In the lab, BiFeO3 (R3c) shows an ordered moment of 3.7 μB (perovskite, for Fe, neutron diffraction). AM05 predicts that α-bismuth ferrite has a largest spin moment on one atom of 3.642 μB.
r2SCAN predicts that cubic perovskite NiTlF3 ((110) in-plane biaxial strain of -1%) (remark: doubtful: the result may have an error that comes from the set-up or the analysis) has a largest spin moment on one atom of 1.728 μB.